DFT results

crystal  symmetry  case  method  remark  result
NdGa3(BO3)4  R32  O vacancy, site 18f at 0.03 0.22 0.19  r2SCAN with HSE06 band edges  -  zero phonon line (hole capture at charge -2) 5.04 eV; relaxation energy (hole capture at charge -2) 1.85 eV; mean phonon energy (hole capture at charge -2) 68 meV; lower bound on the Huang Rhys factor (hole capture at charge -2) 27.3; classical barrier to nonradiative capture (hole capture at charge -2) 1.37 eV; emission peak if radiative (hole capture at charge -2) 3.19 eV
4H-silicon carbide  P6_3mc  substitutional Mn impurity at the C site, 2a (0, 0, 0.19)  r2SCAN with HSE06 band edges  -  zero phonon line (electron capture at charge +2) 1.80 eV; relaxation energy (electron capture at charge +2) 0.63 eV; emission peak if radiative (electron capture at charge +2) 1.17 eV; emission width at 300 K (electron capture at charge +2) 0.49 eV
tetragonal silver indium sulfide  -  antisite Ag on the In sublattice  HSE06  -  zero phonon line (hole capture at charge -2) 0.98 eV; relaxation energy (hole capture at charge -2) 0.15 eV; emission peak if radiative (hole capture at charge -2) 0.83 eV; emission width at 300 K (hole capture at charge -2) 0.21 eV
Mg2 N3 P1  Cmc2_1  substitutional Li impurity at the Mg site  r2SCAN with HSE06 band edges  further charges may be stable  zero phonon line (electron capture at charge 0) 4.39 eV; relaxation energy (electron capture at charge 0) 0.84 eV; mean phonon energy (electron capture at charge 0) 79 meV; lower bound on the Huang Rhys factor (electron capture at charge 0) 10.6; classical barrier to nonradiative capture (electron capture at charge 0) 3.75 eV; emission peak if radiative (electron capture at charge 0) 3.55 eV
Al1 N1 O2 Zn2  Cmc2_1  vacancy on the O sublattice  r2SCAN with HSE06 band edges  further charges may be stable  zero phonon line (electron capture at charge +2) 1.74 eV; relaxation energy (electron capture at charge +2) 0.96 eV; mean phonon energy (electron capture at charge +2) 35 meV; lower bound on the Huang Rhys factor (electron capture at charge +2) 27.1; classical barrier to nonradiative capture (electron capture at charge +2) 0.16 eV; emission peak if radiative (electron capture at charge +2) 0.78 eV
strontium hexagallate  P6_3/mmc  vacancy on the O sublattice, Wyckoff position 6h (0.82, 0.64, 0.25)  r2SCAN with HSE06 band edges  further charges may be stable; By its imaginary polar vibration the perfect crystal would distort at 0 K, and these numbers are for the undistorted form  zero phonon line (hole capture at charge +1) 2.37 eV; relaxation energy (hole capture at charge +1) 1.07 eV; mean phonon energy (hole capture at charge +1) 49 meV; lower bound on the Huang Rhys factor (hole capture at charge +1) 21.6; classical barrier to nonradiative capture (hole capture at charge +1) 0.40 eV; emission peak if radiative (hole capture at charge +1) 1.31 eV
silver zinc phosphate  P2_1/c  interstitial Ag  r2SCAN with HSE06 band edges  -  zero phonon line (hole capture at charge 0) 2.76 eV; relaxation energy (hole capture at charge 0) 0.79 eV; mean phonon energy (hole capture at charge 0) 44 meV; classical barrier to nonradiative capture (hole capture at charge 0) 1.22 eV; emission peak if radiative (hole capture at charge 0) 1.97 eV; emission width at 300 K (hole capture at charge 0) 0.53 eV
B-tantalum pentoxide  -  substitutional Ce impurity at the Ta site  DD-RSH-CAM  -  zero phonon line (electron capture at charge 0) 3.98 eV; relaxation energy (electron capture at charge 0) 1.72 eV; mean phonon energy (electron capture at charge 0) 52 meV; lower bound on the Huang Rhys factor (electron capture at charge 0) 33.0; classical barrier to nonradiative capture (electron capture at charge 0) 0.74 eV; emission peak if radiative (electron capture at charge 0) 2.26 eV
scandium vanadate  Cmcm  substitutional N impurity at the O site, on the 8g position, fractional coordinates 0.24, 0.98, 0.25  r2SCAN with HSE06 band edges  -  zero phonon line (electron capture at charge 0) 2.43 eV; relaxation energy (electron capture at charge 0) 0.92 eV; mean phonon energy (electron capture at charge 0) 71 meV; lower bound on the Huang Rhys factor (electron capture at charge 0) 13.1; classical barrier to nonradiative capture (electron capture at charge 0) 0.61 eV; emission peak if radiative (electron capture at charge 0) 1.51 eV
Ba3Sr4O7  Immm  O vacancy, site 4j at 0.5 0 0.07  r2SCAN with HSE06 band edges  further charges may be stable  zero phonon line (hole capture at charge +1) 2.31 eV; relaxation energy (hole capture at charge +1) 0.66 eV; mean phonon energy (hole capture at charge +1) 43 meV; lower bound on the Huang Rhys factor (hole capture at charge +1) 15.2; classical barrier to nonradiative capture (hole capture at charge +1) 1.04 eV; emission peak if radiative (hole capture at charge +1) 1.66 eV
2H-molybdenum disulfide  -  substitutional Br impurity at the S site  DD-RSH-CAM  -  zero phonon line (hole capture at charge 0) 0.88 eV; relaxation energy (hole capture at charge 0) 0.21 eV; mean phonon energy (hole capture at charge 0) 27 meV; lower bound on the Huang Rhys factor (hole capture at charge 0) 7.5; classical barrier to nonradiative capture (hole capture at charge 0) 0.55 eV; emission peak if radiative (hole capture at charge 0) 0.67 eV
Li4TaNb3O12  R3  Ta vacancy  r2SCAN with HSE06 band edges  -  zero phonon line (hole capture at charge -1) 2.54 eV; relaxation energy (hole capture at charge -1) 1.91 eV